Q: What does r²SCAN give for V6WFe (space group Amm2)?
A: The distance from V to its farthest first-shell neighbor is 3.032 angstrom.